Simulation summary

Within r²SCAN, a film of crystalline HfTaN2 on a-HfSiO4, with 2 O/nm² at the interface (remark: a learned potential made the glass) is found to have a work function of the parted electrode of 5.481 eV and a unrelaxed work of separation of 1.611 J/m².

Within r²SCAN+U, LaY3Mo4O14 in #2 is found to have an electrons per atom (filled shells, La 5d) of 1.1, a band centre from the valence band top (filled shells, La 5d) of -4.70 eV, an electrons per atom (filled shells, La 4f) of 0.2, a band centre from the valence band top (filled shells, La 4f) of -3.50 eV, an electrons per atom (filled shells, Y 4d) of 1.1 and a band centre from the valence band top (filled shells, Y 4d) of -4.47 eV.

BaCdO2 in #62 (on the lattice of SrCdO2) was studied in LDA, where its computed smallest direct gap equals 1.206 eV.

Within HSE06, Rb3(B12H12)Br in #166 is found to have a computed band gap of 6.11 eV.

SrCoSbO5 in #15 was studied in r²SCAN+U and HSE06, where its highest polar longitudinal frequency equals 819 cm-1.

YRh2Al3 in P6/mmm was studied in r²SCAN, where its wavelength (dip in reflectance) equals 400 nm and its reflectance (dip in reflectance) equals 30 %.

Y2InGe2 in Cmmm was studied in r²SCAN, where its interband ε2 (3 eV) equals 16 and its interband ε2 (5 eV) equals 7.5.

Within r²SCAN+rVV10, Cu2ZnSnTeSe3 in Cm is found to have a states at Fermi level with spin-orbit coupling of 0.011 per eV per atom.